formula, symmetry, method, result
AlB2-type zirconium diboride, -, DFT (PBE), cell volume V 30.87 Å³; number of formula units Z 1
MgAgF4, "P21/c, no. 14", DFT (PBEsol), conventional cell volume (Z = 2) 150.5 Å³
Co2Cu3AgAl4, "Amm2, no. 38", r2SCAN meta-GGA, conventional cell volume 272.6 Å³; number of formula units Z 2
chalcopyrite lithium indium telluride, -, DFT (PBEsol), unit cell volume (Z = 4) 518.3 Å³; volume per atom 32.39 Å³
WAlSe4, "Cmmm, no. 65", DFT (PBEsol), cell volume V 261.9 Å³; number of atoms in the cell 12
MgSnGe2O6, "R3, no. 146", DFT-LDA, volume of the conventional unit cell (hexagonal axes) 380.5 Å³; number of formula units Z 3
Sb2OS2, Cmc21, r2SCAN meta-GGA, unit-cell volume 444.2 Å³; number of atoms in the cell 20
TaN, P63/mmc, r2SCAN meta-GGA, conventional cell volume (8 atoms) 85.44 Å³
Ga3BN4, "P-43m, no. 215", HSE06 hybrid DFT, volume of the conventional unit cell (Z = 1) 78.07 Å³; volume per atom 9.758 Å³
Sr2AsBr, "R-3m, no. 166", r2SCAN meta-GGA, cell volume V (hexagonal axes) 399.0 Å³; number of atoms in the cell 12
diamond cubic silicon, "Fd-3m, no. 227", DFT (PBE), cell volume (8 atoms) 163.5 Å³; volume per atom 20.44 Å³
Zr4IrCu, "Cmmm, no. 65", rev-vdW-DF2, unit cell volume (12 atoms) 229.6 Å³; volume per atom 19.13 Å³